iron arsenide Fe3As (Pm-3m, No. 221) by PBEsol -> unit cell volume (Z = 1) 46.31 Å³
RhIrO4 (Cmmm) by r2SCAN -> unit cell volume (12 atoms) 126.1 Å³
Pa-Sc-Ru compound PaScRu2 (Fm-3m, No. 225) by r2SCAN+rVV10 -> unit-cell volume 290.4 Å³, number of atoms in the cell 16, volume per atom 18.15 Å³
Y2Mn3Ru (R-3m) by r2SCAN -> conventional cell volume (hexagonal axes) 337.0 Å³, number of formula units Z 3
AuGaSe2O8 (C2/m, No. 12) by r2SCAN+D4 -> volume of the conventional unit cell 354.8 Å³, number of formula units Z 2
EuAgSeF (P4/nmm, No. 129) by HSE06 -> cell volume 162.0 Å³, number of atoms in the cell 8
zirconium silicide ZrSi2 (Fddd, No. 70) by PBEsol -> volume of the unit cell (24 atoms) 389.4 Å³, volume per atom 16.22 Å³
W-Pd-Cd compound WPd2Cd (R-3m, No. 166) by r2SCAN -> volume of the unit cell (hexagonal axes, Z = 3) 192.6 Å³
SrZn2Si2 (I4/mmm) by r2SCAN -> cell volume V 190.0 Å³, number of formula units Z 2
strontium lanthanum nickel phosphide SrLaNi2P2 (P-3m1, No. 164) by r2SCAN -> volume of the conventional unit cell 117.1 Å³, number of atoms in the cell 6, volume per atom 19.52 Å³
Ru-Co-Ni compound RuCo4Ni5 (P3m1, No. 156) by PBEsol -> volume of the conventional unit cell (10 atoms) 107.9 Å³
zirconium tungsten nitride ZrWN (P31m, No. 157) by r2SCAN -> volume of the conventional unit cell 123.7 Å³, number of formula units Z 3